Simulation summary

r2SCAN gives the (101) surface of Sr2CuOsO6 [I4/m] (ending in Cu over O) a work function of 3.96 eV. r2SCAN gives a NiVTe2(0001) slab [P-3m1] a work function of 4.88 eV. HSEsol+SOC predicts that a MgTaRh2(110) slab [P4/mmm] (4.3-Å-thick slab) has a work function of 4.31 eV. r2SCAN predicts that the (100) surface of UTeS [Pnma] (ending in Te over S) has a work function of 5.27 eV. PBEsol predicts that a BiSc2GeO2(001) slab [P4/nmm] has a work function of 4.71 eV. r2SCAN predicts that a Sc3Cu2Ga(11-20) slab [P-3m1] has a work function of 3.75 eV. r2SCAN predicts that an Y2Ru4IrB4(111) slab [Fmmm] (Ru termination above Y) has a work function of 3.83 eV. r2SCAN gives a ScRhGa3(102) slab [Pnma] a work function of 3.87 eV. N12 predicts that the (10-10) surface of Nb3CN2 [P-62m] (17.8 Å film) has a work function of 3.56 eV. r2SCAN gives the (0001) surface of In5Bi [R32] (ending in In over Bi) a work function of 4.03 eV. r2SCAN predicts that an Y4RhPt3(011) slab [Pmm2] (half a plane of Pt termination above Pt, Y, Y and Pt) has a work function of 3.76 eV. r2SCAN predicts that the (01-3) surface of LiAl7Ti8N16 [P-1] has a work function of 2.82 eV.